Calculated properties

Within r2SCAN, Rb2Ag2HfTe4 (C2/m) is found to have a cell volume V (Z = 2) of 578.5 Å³ and a volume per atom of 32.14 Å³.